Simulation summary

When 2H-SnS2 (space group P-3m1) is calculated with DFT-LDA, the unit cell volume is 65.16 Å³ and the number of formula units Z is 1. When HgTi3 (space group Pm-3m) is calculated with MACE-MPA-0 (machine-learned potential), the conventional cell volume (4 atoms) is 69.81 Å³. We ran GGA-PBEsol on orthorhombic TiCrSb (space group Pnma, #62) and found that its volume of the conventional unit cell (12 atoms) is 202.5 Å³. We ran GGA-PBEsol on tetragonal HfTiAuCu (space group P4mm, #99) and found that its unit cell volume is 65.41 Å³ and its number of formula units Z is 1.